DFT results

a-Ca0.8Al0.2O1.1 in contact with GaN was studied in r2SCAN (remark: a learned potential made the glass), where its density ρ of the insulating film equals 2.81 g/cc and its electronic contribution to the insulator's dielectric constant equals 3.05.

MnRh2Se4 [#227] was studied in r2SCAN, where its Mn root mean square displacement (1D RMSD) at 0 K equals 0.046 angstrom, its Rh root mean square displacement (1D RMSD) at 0 K equals 0.033 angstrom and its Se root mean square displacement (1D RMSD) at 0 K equals 0.038 angstrom.

Na3V(CO3)(PO4) [#11] was studied in r²SCAN+U, where its mean Bader effective charge QB of Na equals 0.89 e, its mean Bader effective charge QB of V equals 1.55 e, its mean Bader effective charge QB of C equals 2.33 e, its mean Bader effective charge QB of P equals 3.87 e and its mean Bader effective charge QB of O equals -1.49 e.

Within r²SCAN+rVV10, La5SbTe5 [#12] is found to have a second-order elastic constant C44 of 13.4 GPa, a second-order elastic constant C55 of 37.5 GPa, a second-order elastic constant C66 of 14.2 GPa, a second-order elastic constant C15 of -16.4 GPa, a second-order elastic constant C25 of 0.8 GPa and a second-order elastic constant C35 of 17.4 GPa.

Within r2SCAN, ScHfZr4Ge4 [#83] is found to have a nearest-neighbour spacing d(Ge–Ge) of 2.66 angstrom, a nearest-neighbour bond length d(Zr–Ge) of 2.77 angstrom, a nearest-neighbour bond length d(Sc–Ge) of 2.80 angstrom and a nearest-neighbour bond length d(Hf–Ge) of 2.82 angstrom.

Substitutional P on the S site (P_S) (site 2 of 2) in Ag2In2S3Te [#5] (1/12 substitution) was studied in LDA (remark: doubtful: the moment doesn't fit the electron count, so bands are partly filled on this k-mesh), where its net spin magnetisation per cell equals 0.895 Bohr magnetons and its maximum local spin moment equals 0.295 Bohr magnetons.

Within r2SCAN, a (0001)-oriented surface of MoAl5 [#182] (MoAl2 termination above 3 Al) is found to have a work function of 4.13 eV.

Within r2SCAN, FePd4Pt5 [#65] is found to have a V/N of 14.9 Å³/atom.